First-principles data

Q: What does PBEsol give for a neutral Y vacancy (V_Y) (site 2 of 3) in Y5Sc3Sb8 (R-3m) (relative to the pure elements, supercell of 32 atoms)?
A: The E_form is 4.67 eV.

Task: estimate the Boltzmann equation in PET-MAD, on a structure that the potential relaxed and DFT didn't result for CaPo (calcium polonide) (P63/mmc) (temperature: 300).
Answer: relative coherence contribution to the lattice thermal conductivity at 300 K (BTE, machine-learned potential) 3.86 %, relative contribution of four-phonon processes to the scattering of heat-carrying modes at 300 K, from the Boltzmann transport equation with a machine-learned potential 8.6 %, MFP below which phonons contribute 50% of κ_lat at 300 K (ML potential, BTE) 45.6 nm, κL along a at 300 K (MLIP, BTE) 3.43 W/mK, phononic thermal conductivity κph parallel to the crystallographic b axis at 300 K from the BTE with a machine learning potential (MLP) 3.43 W/mK and c-axis lattice thermal conductivity at 300 K from the Boltzmann transport equation with a machine-learned potential 3.51 W/mK

Q: What does LDA give for a (101)-oriented surface of Fe8Si (I4/mmm) (9.3 Å thick film) (remark: doubtful: it includes the strain energy of another functional's geometry)?
A: The surface energy is 4.48 J m-2.

Task: estimate the r2SCAN result for a neutral Ge vacancy in IrGeP (Pmn21) (24-atom cell).
Answer: average outward displacement of the defect's nearest neighbors 0.036 angstrom and displacement d_max of the most displaced host atom 0.323 angstrom

Q: What does r²SCAN+rVV10 give for La2MgGaSe5 (Cmc21)?
A: The occupation n_5d per La atom is 1.8, the occupation n_4f per La atom is 0.2, the centroid of the occupied La 4f PDOS (EF = 0) is -3.20 eV, the occupation n_4s per Ga atom is 1.2, the centroid of the occupied Ga 4s PDOS (EF = 0) is -7.99 eV and the occupation n_4p per Ga atom is 1.7.

Q: What does r2SCAN give for La5Sn11 (Immm)?
A: The interband ε2 at 0.5 eV is 73, the interband ε2 at 0.75 eV is 49, the interband ε2 at 1 eV is 40, the interband ε2 at 1.25 eV is 31, the interband ε2 at 1.5 eV is 26 and the interband ε2 at 2 eV is 19.

Q: What does r2SCAN give for Zr6Co23 (Fm-3m) (remark: without LO-TO splitting)?
A: The highest-frequency Γ mode without LO–TO splitting is 317 cm⁻¹.

Q: What does r2SCAN give for a (010)-oriented surface of Cs2HOCl (P21/m) (9.3 Å thick film)?
A: The conduction band minimum below the vacuum level is 0.85 eV.

Q: What does r²SCAN+rVV10 give for Al3AsTe3 (Cm) (remark: without LO-TO splitting)?
A: The highest-frequency Γ mode without LO–TO splitting is 382 cm⁻¹.

Task: estimate the r2SCAN result for ZnO–SiO2–SnO2 glass (56 mol% ZnO, 30 mol% SiO2, 14 mol% SnO2) (remark: a learned potential made the glass).
Answer: total dielectric constant (electronic + ionic) 10.1

Q: What does r²SCAN+rVV10 give for Al2O3–ZrO2–SiO2–MgO glass (35.1 mol% Al2O3, 27 mol% ZrO2, 25.7 mol% SiO2, 12.2 mol% MgO) (remark: a learned potential made the glass)?
A: The κ_min (Cahill-Pohl, 300 K) is 1.2 W/mK, the high-temperature amorphous limit of thermal conductivity (Cahill–Pohl) is 1.5 W/mK, the vL is 6.70 km/s and the shear wave velocity is 3.70 km/s.

Task: estimate the r²SCAN+rVV10 result for P42/mnm TaO2(110) on P63mc AlN(11-20) (remark: this method failed a lab check: work of separation).
Answer: interface separation energy 1.48 J m-2

Q: What does r²SCAN+rVV10 give for Rb2Pt(OH)6 (P-3)?
A: The E_hull is 6 meV per atom, the atomization energy per atom is 3.82 eV/atom, the crystal density is 4.74 g/cc and the E_form (SOC) is -1.234 eV/atom.

Task: estimate the r²SCAN+rVV10 result for YInO3 (P63cm).
Answer: shear modulus G 64 GPa and Young's modulus of elasticity 170 GPa

Task: estimate the r²SCAN with HSE06 band edges result for a Sc-on-Ba antisite (Sc_Ba) in BaAgScS3 (Pnma) (remark: further charges may be stable).
Answer: 300 K emission peak width (FWHM) for capture of a VBM hole by the 0 charge state 0.31 eV

Q: What does r²SCAN+rVV10 give for CoCd4Po5 (I-4)?
A: The valence-band hole effective mass within the ab plane is 1.5 m_e and the hole effective mass along the c axis is 0.80 m_e.